Computed values

- Li2Ca3Br8 in Cmce: r2SCAN+rVV10 convex hull distance ΔE_hull 21 meV atom⁻¹, E_coh per atom 3.78 eV/atom, mass per unit volume 3.31 g/cc
- TlInW2O8 in #15: DFT-r2SCAN convex hull distance ΔE_hull 0.0 meV atom⁻¹, E_coh per atom 5.68 eV/atom, mass per unit volume 8.71 g/cc, formation energy E_f calculated with spin–orbit coupling (SOC) -2.056 eV/atom
- Na2Pb(BO3)2 in R-3: DFT-r2SCAN convex hull distance ΔE_hull 0.0 meV atom⁻¹, E_coh per atom 5.17 eV/atom, mass per unit volume 4.94 g/cc, formation energy E_f calculated with spin–orbit coupling (SOC) -2.020 eV/atom
- Ba7Zr(BO3)6 in #148: DFT-r2SCAN convex hull distance ΔE_hull 0.0 meV atom⁻¹, E_coh per atom 6.47 eV/atom, mass per unit volume 4.82 g/cc
- Sm3ReO8 in #14: DFT-r2SCAN (remark: 4f levels left out) convex hull distance ΔE_hull 0.0 meV atom⁻¹, mass per unit volume 8.27 g/cc, formation energy E_f calculated with spin–orbit coupling (SOC) -3.079 eV/atom
- tumchaite (Na2ZrSi4O11·2H2O): DFT-r2SCAN convex hull distance ΔE_hull 0.0 meV atom⁻¹, E_coh per atom 5.57 eV/atom, mass per unit volume 2.72 g/cc
- NaRa2PuO6 in #225: r2SCAN+U convex hull distance ΔE_hull 0.0 meV atom⁻¹, mass per unit volume 8.35 g/cc
- BaFe2Se4 in #87: DFT-r2SCAN convex hull distance ΔE_hull 14 meV atom⁻¹, E_coh per atom 4.09 eV/atom, mass per unit volume 5.14 g/cc
- CsNiHfS3 in #2: DFT-r2SCAN convex hull distance ΔE_hull 0.0 meV atom⁻¹, E_coh per atom 4.88 eV/atom, mass per unit volume 5.29 g/cc, formation energy E_f calculated with spin–orbit coupling (SOC) -1.453 eV/atom
- beta-CdP2 in #96: DFT-r2SCAN convex hull distance ΔE_hull 0.0 meV atom⁻¹, E_coh per atom 2.82 eV/atom, mass per unit volume 4.13 g/cc [experimental value: CdP2 (tetragonal): density = 4.19 g/cm³]
- TbCrO4 in #98: r2SCAN+U (remark: 4f levels left out) convex hull distance ΔE_hull 0.0 meV atom⁻¹, mass per unit volume 5.73 g/cc, total moment (4f moments not included) 1 μB per formula unit
- Ag2Sc2ZrS6 in #162: DFT-r2SCAN convex hull distance ΔE_hull 19 meV atom⁻¹, E_coh per atom 4.91 eV/atom, mass per unit volume 4.31 g/cc
- BaSr4Cu2N4 in #130: DFT-r2SCAN convex hull distance ΔE_hull 7 meV atom⁻¹, E_coh per atom 3.90 eV/atom, mass per unit volume 4.63 g/cc
- LiAuCl4 in #15: r2SCAN+rVV10 convex hull distance ΔE_hull 0.0 meV atom⁻¹, E_coh per atom 2.83 eV/atom, mass per unit volume 4.20 g/cc, formation energy E_f calculated with spin–orbit coupling (SOC) -1.061 eV/atom
- Sc2NiPdSb2 in #6: DFT-r2SCAN convex hull distance ΔE_hull 11 meV atom⁻¹, E_coh per atom 4.70 eV/atom, mass per unit volume 6.90 g/cc, formation energy E_f calculated with spin–orbit coupling (SOC) -1.050 eV/atom
- C4H16Cl4CuN2O2 in C2/c: r2SCAN+rVV10 convex hull distance ΔE_hull 87 meV atom⁻¹, E_coh per atom 3.77 eV/atom, mass per unit volume 1.85 g/cc
- Ag3BiS3 in #148: DFT-r2SCAN convex hull distance ΔE_hull 58 meV atom⁻¹, E_coh per atom 3.00 eV/atom, mass per unit volume 6.59 g/cc, formation energy E_f calculated with spin–orbit coupling (SOC) -0.132 eV/atom
- Li2CuN in #62: DFT-r2SCAN convex hull distance ΔE_hull 0.0 meV atom⁻¹, E_coh per atom 3.33 eV/atom, mass per unit volume 3.57 g/cc
- MgHfO3 in #63: DFT-r2SCAN convex hull distance ΔE_hull 201 meV atom⁻¹, E_coh per atom 6.59 eV/atom, mass per unit volume 7.09 g/cc, formation energy E_f calculated with spin–orbit coupling (SOC) -3.268 eV/atom
- B4 MgSe: r2SCAN+rVV10 convex hull distance ΔE_hull 19 meV atom⁻¹, E_coh per atom 3.71 eV/atom, mass per unit volume 3.29 g/cc [experimental value: MgSe (phase not stated): cohesive energy = 662 kJ/mol (heats of formation); MgSe (rock salt, Fm-3m): density = 4.21 g/cm³]
- Rb2KNaH4 in Cmcm: DFT-r2SCAN convex hull distance ΔE_hull 65 meV atom⁻¹, E_coh per atom 1.80 eV/atom, mass per unit volume 2.02 g/cc
- KSbB2O6 in #9: DFT-r2SCAN convex hull distance ΔE_hull 0.0 meV atom⁻¹, E_coh per atom 5.50 eV/atom, mass per unit volume 3.75 g/cc, formation energy E_f calculated with spin–orbit coupling (SOC) -2.210 eV/atom
- Cs2YPuS4 in #10: r2SCAN+rVV10 convex hull distance ΔE_hull 3 meV atom⁻¹, E_coh per atom 4.80 eV/atom, mass per unit volume 5.13 g/cc, formation energy E_f calculated with spin–orbit coupling (SOC) -2.056 eV/atom
- Cs2Ag2PbF6 in #12: DFT-r2SCAN convex hull distance ΔE_hull 69 meV atom⁻¹, E_coh per atom 3.51 eV/atom, mass per unit volume 5.70 g/cc, formation energy E_f calculated with spin–orbit coupling (SOC) -2.092 eV/atom
- KLiO in Pnma: DFT-r2SCAN convex hull distance ΔE_hull 11 meV atom⁻¹, E_coh per atom 3.32 eV/atom, mass per unit volume 2.30 g/cc
- C9H13N5O6 in P-1: r2SCAN+rVV10 convex hull distance ΔE_hull 307 meV atom⁻¹, E_coh per atom 4.60 eV/atom, mass per unit volume 1.68 g/cc
- Cs4OsO6 in #167: DFT-r2SCAN convex hull distance ΔE_hull 0.0 meV atom⁻¹, E_coh per atom 4.08 eV/atom, mass per unit volume 5.50 g/cc, formation energy E_f calculated with spin–orbit coupling (SOC) -1.542 eV/atom
- Ba3Si6O9N4 in #143: DFT-r2SCAN convex hull distance ΔE_hull 0.0 meV atom⁻¹, E_coh per atom 6.22 eV/atom, mass per unit volume 4.18 g/cc
- BaPo(BO3)2 in R-3: DFT-r2SCAN convex hull distance ΔE_hull 20 meV atom⁻¹, E_coh per atom 5.70 eV/atom, mass per unit volume 5.38 g/cc, formation energy E_f calculated with spin–orbit coupling (SOC) -2.263 eV/atom
- C20H14SSe in #2: r2SCAN+rVV10 convex hull distance ΔE_hull 175 meV atom⁻¹, E_coh per atom 5.30 eV/atom, mass per unit volume 1.65 g/cc
- Li2InAsS4 in #74: DFT-r2SCAN convex hull distance ΔE_hull 77 meV atom⁻¹, E_coh per atom 3.37 eV/atom, mass per unit volume 3.77 g/cc
- C20H19ClN2O in P1: r2SCAN+rVV10 convex hull distance ΔE_hull 158 meV atom⁻¹, E_coh per atom 5.06 eV/atom, mass per unit volume 1.40 g/cc